Computed values

| crystal | symmetry | method | result |
|---|---|---|---|
| film of Cu(111) on Sn-terminated CaSnO3(010) (orthorhombic perovskite structure) | - | r2SCAN+rVV10 with HSE06 band edges | n-SBH 1.35 eV |
| monoclinic tungsten titanium oxide WTi3O8 | P2/m | LAK | mean density of states in a window of roughly ±0.4 eV centred on EF 0.459 states/eV per atom |